Calculated properties

HISS predicts that tetragonal Fe$_{2}$PtPdNi$_{4}$ (P4/mmm) (remark: another spin order may be lower) has a magnetic moment of 10.59 μB/formula unit.
DFT (r2SCAN) predicts that Ir2SnSb4Te (Pnnm) has a magnetic moment per formula unit of 0.00 μB.
DFT (r2SCAN) predicts that triclinic In$_{8}$Mo$_{12}$O$_{47}$ (P1) has a total magnetic moment per formula unit of 2.00 μB.
DFT (r2SCAN) gives TaNb2O3 (P4/mmm) a net moment per formula unit of 0.00 μB.
DFT (r2SCAN) gives rhombohedral Ta$_{4}$Nb$_{2}$Fe$_{7}$H$_{3}$ (R32) a magnetic moment per formula unit of 0.00 μB.
DFT (r2SCAN) gives cubic HfTiW$_{4}$ (F$\bar{4}$3m) a magnetic moment per formula unit of 0.00 μB.
r2SCAN+rVV10 gives trigonal Hg$_{2}$TeAt$_{2}$ (P3) a total magnetic moment of 0.00 μB per formula unit.
r2SCAN+U predicts that monoclinic RbMn$_{3}$AlO$_{8}$ (Cm) has a magnetic moment of 0.00 μB per formula unit.
r2SCAN+rVV10 predicts that rhombohedral Sc$_{3}$Mg$_{8}$ (R$\bar{3}$m) (remark: the magnetic order is undecided) has a net magnetic moment of 0.00 μB/formula unit.
DFT (r2SCAN) predicts that monoclinic NaPS$_{3}$ (P2$_{1}$) has a total spin moment of 0.00 μB/formula unit.
DFT-PBEsol predicts that tetragonal Mg$_{2}$Ir$_{5}$CoB$_{2}$ (P4/mbm) (remark: other calculations of this phase find no net moment) has a magnetic moment of 2.49 μB/formula unit.
hybrid DFT (HSE06) predicts that trigonal W$_{3}$VN$_{4}$ (P3m1) (remark: another spin order may be lower) has a total spin moment of 1.02 μB/formula unit.
r2SCAN+U predicts that tetragonal Rb$_{2}$CaCuF$_{6}$ (P4/mmm) has a magnetic moment of 0.00 μB/formula unit.
DFT (r2SCAN) predicts that B2 RhGa has a magnetic moment per formula unit of 0.00 μB.
DFT (r2SCAN) gives MnPaSe3 (Cmcm) a net moment of 0.00 μB/formula unit.
r2SCAN+rVV10 gives Te2S5 (P212121) a net moment of 0.00 μB per formula unit.